Calculated properties

| Compound | Space group | Theory | Cell volume V (Z = 2) [Å³] |
|---|---|---|---|
| RuVO5 | P4/n | r2SCAN+rVV10 | 161.8 |